Computed values

Formula & Space group & Functional & Result \\
\hline
sodium pentasulfide (Na2S5) & Pnma & r²SCAN & square root of the a-axis mean-square displacement of Na at 298 K 0.172 Å; rms vibrational amplitude of Na in the b direction at 298 K 0.158 Å; u_rms,∥c(Na, 298 K) 0.169 Å; square root of the a-axis mean-square displacement of S at 298 K 0.153 Å; rms vibrational amplitude of S in the b direction at 298 K 0.144 Å; u_rms,∥c(S, 298 K) 0.153 Å \\
PdCa2O4 & Pbam & r²SCAN & square root of the a-axis mean-square displacement of O at 298 K 0.075 Å; rms vibrational amplitude of O in the b direction at 298 K 0.078 Å; u_rms,∥c(O, 298 K) 0.071 Å \\
Zn2MgTeO6 & C2/c & r²SCAN & square root of the a-axis mean-square displacement of Mg at 298 K 0.090 Å; rms vibrational amplitude of Mg in the b direction at 298 K 0.069 Å; u_rms,∥c(Mg, 298 K) 0.067 Å; square root of the a-axis mean-square displacement of Zn at 298 K 0.079 Å; rms vibrational amplitude of Zn in the b direction at 298 K 0.080 Å; u_rms,∥c(Zn, 298 K) 0.078 Å \\
Ca2SiSe4 & Pnma & r2SCAN+rVV10 & square root of the a-axis mean-square displacement of Ca at 298 K 0.136 Å; rms vibrational amplitude of Ca in the b direction at 298 K 0.123 Å; u_rms,∥c(Ca, 298 K) 0.120 Å; square root of the a-axis mean-square displacement of Si at 298 K 0.110 Å; rms vibrational amplitude of Si in the b direction at 298 K 0.108 Å; u_rms,∥c(Si, 298 K) 0.092 Å \\
Ta2Mn2Mg2O9 & P-3c1 & r2SCAN+U & u_rms,∥c(Mg, 298 K) 0.081 Å; rms vibrational amplitude of magnesium in a direction perpendicular to c at 298 K 0.072 Å; u_rms,∥c(Mn, 298 K) 0.081 Å; rms vibrational amplitude of manganese in a direction perpendicular to c at 298 K 0.077 Å; u_rms,∥c(Ta, 298 K) 0.056 Å; rms vibrational amplitude of tantalum in a direction perpendicular to c at 298 K 0.061 Å \\
Rb2Sn(IO3)6 & R-3 & r²SCAN & u_rms,∥c(Rb, 298 K) 0.129 Å; rms vibrational amplitude of rubidium in a direction perpendicular to c at 298 K 0.130 Å; u_rms,∥c(Sn, 298 K) 0.094 Å; rms vibrational amplitude of tin in a direction perpendicular to c at 298 K 0.088 Å; u_rms,∥c(I, 298 K) 0.100 Å; rms vibrational amplitude of iodine in a direction perpendicular to c at 298 K 0.094 Å \\
Ga2Ru & Fddd & r²SCAN & square root of the a-axis mean-square displacement of Ru at 298 K 0.059 Å; rms vibrational amplitude of Ru in the b direction at 298 K 0.058 Å; u_rms,∥c(Ru, 298 K) 0.053 Å; square root of the a-axis mean-square displacement of Ga at 298 K 0.072 Å; rms vibrational amplitude of Ga in the b direction at 298 K 0.079 Å; u_rms,∥c(Ga, 298 K) 0.065 Å \\
CrAlPdO6 & P4_2nm & r²SCAN & u_rms,∥c(O, 298 K) 0.058 Å; rms vibrational amplitude of oxygen in a direction perpendicular to c at 298 K 0.068 Å \\